Compound; Theory; Remark; Result
GaAs0.875P0.125/Ge0.9375Sn0.0625 interface on Ge(110); HSE06 + SOC; this method failed a lab check: barrier for electrons; band offset CBM(Ge0.9375Sn0.0625) − CBM(GaAs0.875P0.125) -0.143 eV
β-Al0.5Ga1.5O3/β-Al1.5Ga0.5O3 on β-Al1.5Ga0.5O3(−201); a dielectric-dependent hybrid + SOC; -; "band offset CBM(β-Al1.5Ga0.5O3) − CBM(β-Al0.5Ga1.5O3) 0.958 eV; calculated band gap of β-Al0.5Ga1.5O3 5.748 eV; calculated band gap of β-Al1.5Ga0.5O3 7.043 eV"
CaZr0.75Sn0.25O3/potassium tantalate interface on SrTiO3(001); a dielectric-dependent hybrid + SOC; this method failed a lab check: barrier for electrons; band offset CBM(KTaO3) − CBM(CaZr0.75Sn0.25O3) -2.562 eV
Al0.375Ga0.625As0.4375P0.5625/Al0.75Ga0.25As0.375P0.625 on GaAs(001); HSE06 + SOC; -; "band offset CBM(Al0.75Ga0.25As0.375P0.625) − CBM(Al0.375Ga0.625As0.4375P0.5625) -0.196 eV; band offset VBM(Al0.375Ga0.625As0.4375P0.5625) − VBM(Al0.75Ga0.25As0.375P0.625) 0.234 eV; calculated band gap of Al0.375Ga0.625As0.4375P0.5625 1.834 eV; calculated band gap of Al0.75Ga0.25As0.375P0.625 1.872 eV"
AlAs0.3125Sb0.6875/InAs0.875P0.125 interface on GaSb(001); HSE06 + SOC; -; "band offset CBM(InAs0.875P0.125) − CBM(AlAs0.3125Sb0.6875) -1.145 eV; band offset VBM(AlAs0.3125Sb0.6875) − VBM(InAs0.875P0.125) 0.122 eV; calculated band gap of AlAs0.3125Sb0.6875 1.368 eV; calculated band gap of InAs0.875P0.125 0.344 eV"
ZnSe0.9375Te0.0625/germanium interface on Ge(110); HSE06 + SOC; this method failed a lab check: barrier for electrons; band offset CBM(Ge) − CBM(ZnSe0.9375Te0.0625) -0.075 eV
In0.75Ga0.25As0.5Sb0.5/In0.0625Al0.3125Ga0.625Sb interface on InAs(001); HSE06 + SOC; -; "band offset CBM(In0.0625Al0.3125Ga0.625Sb) − CBM(In0.75Ga0.25As0.5Sb0.5) 0.877 eV; band offset VBM(In0.75Ga0.25As0.5Sb0.5) − VBM(In0.0625Al0.3125Ga0.625Sb) -0.0716 eV; calculated band gap of In0.75Ga0.25As0.5Sb0.5 0.156 eV; calculated band gap of In0.0625Al0.3125Ga0.625Sb 0.961 eV"
Si0.21875Ge0.78125/Si0.40625Ge0.59375 interface on Ge(001); HSE06 + SOC; -; "band offset CBM(Si0.40625Ge0.59375) − CBM(Si0.21875Ge0.78125) -0.206 eV; band offset VBM(Si0.21875Ge0.78125) − VBM(Si0.40625Ge0.59375) 0.103 eV; calculated band gap of Si0.21875Ge0.78125 0.813 eV; calculated band gap of Si0.40625Ge0.59375 0.710 eV"
Al0.5625Ga0.4375As0.4375Sb0.5625/GaAs0.25Sb0.75 on GaAs0.25Sb0.75(001); HSE06 + SOC; -; "band offset CBM(GaAs0.25Sb0.75) − CBM(Al0.5625Ga0.4375As0.4375Sb0.5625) -0.407 eV; band offset VBM(Al0.5625Ga0.4375As0.4375Sb0.5625) − VBM(GaAs0.25Sb0.75) -0.327 eV; calculated band gap of Al0.5625Ga0.4375As0.4375Sb0.5625 1.305 eV; calculated band gap of GaAs0.25Sb0.75 0.570 eV"
In0.1875Al0.8125As0.6875Sb0.3125/InAs0.6875Sb0.3125 interface on GaSb(001); HSE06 + SOC; -; "band offset CBM(InAs0.6875Sb0.3125) − CBM(In0.1875Al0.8125As0.6875Sb0.3125) -1.007 eV; band offset VBM(In0.1875Al0.8125As0.6875Sb0.3125) − VBM(InAs0.6875Sb0.3125) -0.305 eV; calculated band gap of In0.1875Al0.8125As0.6875Sb0.3125 1.316 eV"
β-AlIn0.25Ga0.75O3/β-Ga2O3 interface on β-Ga2O3(−201); a dielectric-dependent hybrid + SOC; -; "band offset CBM(β-Ga2O3) − CBM(β-AlIn0.25Ga0.75O3) -0.657 eV; calculated band gap of β-AlIn0.25Ga0.75O3 5.746 eV; calculated band gap of β-Ga2O3 5.050 eV"
β-Al0.5In0.25Ga1.25O3/β-AlGaO3 on β-Ga2O3(−201); a dielectric-dependent hybrid + SOC; -; "band offset CBM(β-AlGaO3) − CBM(β-Al0.5In0.25Ga1.25O3) 0.522 eV; calculated band gap of β-Al0.5In0.25Ga1.25O3 5.183 eV; calculated band gap of β-AlGaO3 6.054 eV"
AlAs0.5Sb0.5/In0.375Ga0.625As interface on InP(001); HSE06 + SOC; -; "band offset CBM(In0.375Ga0.625As) − CBM(AlAs0.5Sb0.5) -0.874 eV; band offset VBM(AlAs0.5Sb0.5) − VBM(In0.375Ga0.625As) -0.091 eV; calculated band gap of AlAs0.5Sb0.5 1.566 eV; calculated band gap of In0.375Ga0.625As 0.602 eV"
aluminum nitride/Al0.125Ga0.875N interface on AlN(0001); HSE06 + SOC; -; "band offset CBM(Al0.125Ga0.875N) − CBM(AlN) -1.28 eV; calculated band gap of AlN 5.64 eV; calculated band gap of Al0.125Ga0.875N 3.58 eV"
GaAs0.25Sb0.75/AlAs on AlAs0.77Sb0.23(001); HSE06 + SOC; -; "band offset CBM(AlAs) − CBM(GaAs0.25Sb0.75) -0.174 eV; band offset VBM(GaAs0.25Sb0.75) − VBM(AlAs) 1.29 eV; calculated band gap of GaAs0.25Sb0.75 0.697 eV; calculated band gap of AlAs 1.81 eV"
Al0.6875Ga0.3125As/GaAs on GaAs(001); HSE06 + SOC; -; "band offset CBM(GaAs) − CBM(Al0.6875Ga0.3125As) -0.252 eV; band offset VBM(Al0.6875Ga0.3125As) − VBM(GaAs) -0.398 eV; calculated band gap of Al0.6875Ga0.3125As 1.95 eV; calculated band gap of GaAs 1.30 eV"
β-Al0.75Ga1.25O3/β-Al0.25Ga1.75O3 interface on β-Al0.75Ga1.25O3(010); a dielectric-dependent hybrid + SOC; -; "band offset CBM(β-Al0.25Ga1.75O3) − CBM(β-Al0.75Ga1.25O3) -0.556 eV; calculated band gap of β-Al0.75Ga1.25O3 5.973 eV; calculated band gap of β-Al0.25Ga1.75O3 5.424 eV"